| Crystal | Symmetry | System | Theory | Result |
|---|---|---|---|---|
| MgYb2Si2 | P4/mbm, #127 | - | r2SCAN | energy above the convex hull 17 meV atom⁻¹; atomisation energy per atom 3.62 eV per atom; total DOS at the Fermi energy 1.47 per eV per atom; band value of the electronic specific heat coefficient 17.35 mJ/(mol K²); crystal density 6.52 g/cm3; heat of formation with spin-orbit effects included -0.629 eV per atom |
| Mg2Hf | I4/mmm | - | r2SCAN | energy above the convex hull 82 meV atom⁻¹; atomisation energy per atom 3.18 eV per atom; total DOS at the Fermi energy 0.43 per eV per atom; band value of the electronic specific heat coefficient 3.03 mJ/(mol K²); crystal density 5.79 g/cm3; heat of formation with spin-orbit effects included 0.080 eV per atom |
| Al4Fe9La | I4/mcm, #140 | - | r2SCAN | energy above the convex hull 55 meV atom⁻¹; atomisation energy per atom 4.48 eV per atom; total DOS at the Fermi energy 0.64 per eV per atom; band value of the electronic specific heat coefficient 21.0 mJ/(mol K²); crystal density 6.14 g/cm3 |
| (100)-oriented SnNiRhLaSb surface | P4/nmm, #129 | 4.4 Å thick film | PBEsol+DMFT | Sommerfeld parameter γ 10.690 mJ/(mol K²) |